DFT-r2SCAN gives tetragonal tantalum germanide TaGe (space group I4$_{1}$md, no. 109) a frequency of the lowest Γ-point optical mode (negative values denote imaginary frequencies) of 91.69 cm⁻¹.
vdW-DF3-opt2 predicts that GeC2N4 (space group Pn-3m) (on the lattice of SiC2N4) has a frequency of the lowest Γ-point optical mode (negative values denote imaginary frequencies) of -291.8 cm⁻¹.
SevenNet-0 (machine-learned potential) gives monoclinic TaHfNb$_{2}$C$_{2}$N$_{2}$ (space group C2/m, no. 12) a frequency of the lowest Γ-point optical mode (negative values denote imaginary frequencies) of 62.69 cm⁻¹.
DFT-HSE06 gives Pb2HfZrO6 (space group P1) (at 1.5 GPa) a frequency of the lowest Γ-point optical mode (negative values denote imaginary frequencies) of 24.88 cm⁻¹.
MACE-MPA-0 (machine-learned potential) predicts that trigonal intermetallic HfTi$_{3}$Al$_{2}$ (space group P-3m1, no. 164) has a frequency of the lowest Γ-point optical mode (negative values denote imaginary frequencies) of 117.9 cm⁻¹.
B3LYP gives monoclinic CoCaS$_{2}$O$_{8}$ (space group C2/m, no. 12) a frequency of the lowest Γ-point optical mode (negative values denote imaginary frequencies) of 54.75 cm⁻¹.
MACE-MPA-0 (machine-learned potential) gives triclinic scandium dioxide (ScO$_{2}$) (space group P-1, no. 2) (+3% strain along the [001] axis, no transverse cell relaxation) a frequency of the lowest Γ-point optical mode (negative values denote imaginary frequencies) of 65.71 cm⁻¹.
MACE-MPA-0 (machine-learned potential) predicts that tetragonal intermetallic HfNiGa (space group I4mm, no. 107) has a frequency of the lowest Γ-point optical mode (negative values denote imaginary frequencies) of 115.0 cm⁻¹.
PET-OMat-S (machine-learned potential) predicts that rhombohedral intermetallic Ba$_{2}$CoAl (space group R3m, no. 160) has a frequency of the lowest Γ-point optical mode (negative values denote imaginary frequencies) of 41.95 cm⁻¹.
DFT-PBEsol gives Mg2CdZn2S5 (space group I-4m2) (+3% biaxial strain in the (001) plane, other dimensions held) a frequency of the lowest Γ-point optical mode (negative values denote imaginary frequencies) of 49.87 cm⁻¹, a direction-averaged optical dielectric constant of 5.286, a long-wavelength index of refraction (isotropic average) of 2.299 and an extraordinary minus ordinary refractive index of -0.041.
PET-OMat-S (machine-learned potential) predicts that ZrAgSi2 (space group P4/nmm) has a frequency of the lowest Γ-point optical mode (negative values denote imaginary frequencies) of 67.96 cm⁻¹.
PET-MAD-S 1.6+D3(BJ) (machine-learned potential) predicts that monoclinic CdCu$_{2}$SiSSe$_{3}$ (space group Cm, no. 8) (+1.6% uniaxial deformation along [100]) has a frequency of the lowest Γ-point optical mode (negative values denote imaginary frequencies) of 43.45 cm⁻¹.